CaNiGeN (space group P4/nmm)
functional: DFT (r2SCAN)
field gradient Vzz (Ca): 2.21 ×10²¹ V/m²
field gradient's asymmetry (Ca): 0.00
quadrupole coupling size (Ca): 2.18 MHz
highest NQR line (Ca): 0.468 MHz
field gradient Vzz (Ni): 0.21 ×10²¹ V/m²
field gradient's asymmetry (Ni): 0.00

Cu₂Ba₃Sb₄ (space group C2/m)
functional: r²SCAN+rVV10
interband ε2 (0.5 eV): 14
interband ε2 (0.75 eV): 10
interband ε2 (1 eV): 6.0
interband ε2 (1.25 eV): 4.2
interband ε2 (1.5 eV): 5.9
interband ε2 (2 eV): 8.1

Pt₂Pd₇ (space group P3̄1m)
functional: DFT (r2SCAN)
volume: 15.0 Å³ per atom

BaPb2Cl6 (space group P-31m)
functional: r²SCAN+rVV10
electrons per atom (filled shells, Ba 5p): 6.0
band centre from the valence band top (filled shells, Ba 5p): -11.23 eV
electrons per atom (filled shells, Pb 6s): 2.0
band centre from the valence band top (filled shells, Pb 6s): -5.78 eV
electrons per atom (filled shells, Pb 6p): 1.2
electrons per atom (filled shells, Cl 3p): 5.6

Ca2HgO3 (space group R-3m)
functional: mTASK
theoretical band gap: 3.74 eV

ordered Cd₀.₅Zn₀.₅Se (301̄) (space group Cm), top layer Cd₂Zn₂Se₃, then Se, from the bulk band edges
functional: r²SCAN+rVV10
surface electron affinity: 4.64 eV

FeMnY₂O₆ (space group P2₁/c)
functional: r²SCAN+U shifted to the HSE06 gap
theoretical onset above band gap: 0.39 eV
onset of direct absorption at 10 per μm: 3.24 eV
direct absorption at 589 nm: 0.00 per μm
efficiency of an ideal solar cell 0.5 μm thick by direct absorption: 7.9 %

clinopyroxene cobalt metagermanate
functional: r²SCAN+U
rms displacement at 298 K (Co, a): 0.083 Å
rms displacement at 298 K (Co, b): 0.071 Å
rms displacement at 298 K (Co, c): 0.069 Å
rms displacement at 298 K (Ge, a): 0.063 Å
rms displacement at 298 K (Ge, b): 0.067 Å
rms displacement at 298 K (Ge, c): 0.064 Å